{"formula": "InAgC4P2N2", "sg": "Cmm2", "xc": "PET-OMAD-S (machine-learned potential)", "unit-cell volume [Å³]": 600.5, "number of formula units Z": 2, "volume per atom [Å³]": 30.02}
{"formula": "Cs2RhH5", "sg": "P42nm", "xc": "DFT-r2SCAN", "unit-cell volume [Å³]": 373.8, "number of atoms in the cell": 16, "volume per atom [Å³]": 23.36}
{"formula": "half-Heusler CaLiAs", "sg": "F-43m", "xc": "DFT-r2SCAN", "unit-cell volume [Å³]": 294.0, "number of formula units Z": 4}
{"formula": "ZrZn2K2OS4", "sg": "C2/m", "xc": "DFT-r2SCAN", "unit-cell volume [Å³]": 421.2, "number of atoms in the cell": 20, "volume per atom [Å³]": 21.06}